Calculated properties

rhombohedral La₂Rh₂Ir₅ (space group R3̄m, #166); r2SCAN; average Bader volume of La 19.1 Å^3; average Bader volume of Rh 15.5 Å^3; average Bader volume of Ir 18.8 Å^3
tetragonal BaScAu (space group P4/nmm, #129); r2SCAN; average Bader volume of Ba 32.6 Å^3; average Bader volume of Sc 13.8 Å^3; average Bader volume of Au 44.2 Å^3
rock-salt tin arsenide (space group Fm3̄m, #225); r2SCAN; average Bader volume of Sn 21.9 Å^3; average Bader volume of As 25.7 Å^3
ScMnCu4Zn2 (space group P4/mmm); r2SCAN; average Bader volume of Sc 10.3 Å^3; average Bader volume of Mn 11.7 Å^3; average Bader volume of Cu 14.8 Å^3; average Bader volume of Zn 13.9 Å^3
orthorhombic Sr₂Mg₅In₅ (space group Pmmm, #47); r2SCAN; average Bader volume of Sr 23.2 Å^3; average Bader volume of Mg 12.3 Å^3; average Bader volume of In 44.0 Å^3
tetragonal Cs₂TlLaO₄ (space group I4̄, #82); r2SCAN+rVV10; average Bader volume of Cs 34.0 Å^3; average Bader volume of Tl 21.0 Å^3; average Bader volume of La 22.5 Å^3; average Bader volume of O 18.1 Å^3
hexagonal Mg₁₄MnAl (space group P6̄m2, #187); r2SCAN; average Bader volume of Mg 15.7 Å^3; average Bader volume of Mn 57.7 Å^3; average Bader volume of Al 51.7 Å^3
monoclinic La₃Cr₂AmV₂O₁₂ (space group P2, #3); r2SCAN+U; average Bader volume of La 17.4 Å^3; average Bader volume of Cr 7.2 Å^3; average Bader volume of Am 17.2 Å^3; average Bader volume of V 7.3 Å^3; average Bader volume of O 11.5 Å^3
Sr3Al2Sb4 (space group C2/m); r2SCAN+rVV10; average Bader volume of Sr 21.4 Å^3; average Bader volume of Al 11.7 Å^3; average Bader volume of Sb 49.3 Å^3
monoclinic MgPaI₆ (space group C2/m, #12); r2SCAN+rVV10; average Bader volume of Mg 6.7 Å^3; average Bader volume of Pa 22.3 Å^3; average Bader volume of I 48.9 Å^3
triclinic C₁₇H₁₁Cl₃N₂O₃ (space group P1̄, #2); r2SCAN+rVV10; average Bader volume of C 9.3 Å^3; average Bader volume of H 5.8 Å^3; average Bader volume of O 16.5 Å^3; average Bader volume of N 12.2 Å^3; average Bader volume of Cl 30.3 Å^3
tetragonal MnPd₄In₃ (space group P4/mmm, #123); r2SCAN; average Bader volume of Mn 12.1 Å^3; average Bader volume of Pd 18.6 Å^3; average Bader volume of In 16.1 Å^3
tetragonal Ba₂LaRh₄Sb₃ (space group P4̄m2, #115); r2SCAN; average Bader volume of Ba 25.6 Å^3; average Bader volume of La 21.4 Å^3; average Bader volume of Rh 23.1 Å^3; average Bader volume of Sb 25.5 Å^3
K3(CO3)2 (space group Pnnm); r2SCAN; average Bader volume of K 20.4 Å^3; average Bader volume of C 3.2 Å^3; average Bader volume of O 18.4 Å^3
tetragonal Y₂Ag₃ (space group I4/mmm, #139); r2SCAN; average Bader volume of Y 16.6 Å^3; average Bader volume of Ag 26.2 Å^3
Sc5Cu4In (space group P4/mmm); r2SCAN; average Bader volume of Sc 11.9 Å^3; average Bader volume of Cu 22.6 Å^3; average Bader volume of In 30.2 Å^3
trigonal NaLiPtF₆ (space group P3̄1c, #163); r2SCAN; average Bader volume of Na 7.6 Å^3; average Bader volume of Li 3.5 Å^3; average Bader volume of Pt 12.3 Å^3; average Bader volume of F 14.3 Å^3
triclinic C₂₆H₂₄N₂O₆ (space group P1̄, #2); r2SCAN+rVV10; average Bader volume of C 10.3 Å^3; average Bader volume of H 5.8 Å^3; average Bader volume of O 15.3 Å^3; average Bader volume of N 9.8 Å^3
Y2Au2Al3 (space group C2/m); r2SCAN; average Bader volume of Y 16.1 Å^3; average Bader volume of Au 32.1 Å^3; average Bader volume of Al 14.7 Å^3
monoclinic Ba₂RhZnN (space group P2₁/m, #11); r2SCAN+rVV10; average Bader volume of Ba 28.6 Å^3; average Bader volume of Rh 26.2 Å^3; average Bader volume of Zn 28.3 Å^3; average Bader volume of N 17.2 Å^3
orthorhombic BaYCuSe₃ (space group Cmcm, #63); r2SCAN+rVV10; average Bader volume of Ba 26.5 Å^3; average Bader volume of Y 14.8 Å^3; average Bader volume of Cu 14.6 Å^3; average Bader volume of Se 32.3 Å^3
monoclinic Y₆P₅Se (space group C2/m, #12); r2SCAN; average Bader volume of Y 15.1 Å^3; average Bader volume of P 31.0 Å^3; average Bader volume of Se 31.1 Å^3
orthorhombic Ti₃Fe (space group Cmcm, #63); r2SCAN; average Bader volume of Ti 13.9 Å^3; average Bader volume of Fe 20.9 Å^3
monoclinic Rb₄U₃Si₄O₁₇ (space group C2/m, #12); r2SCAN+U; average Bader volume of Rb 27.8 Å^3; average Bader volume of U 16.2 Å^3; average Bader volume of Si 2.8 Å^3; average Bader volume of O 17.7 Å^3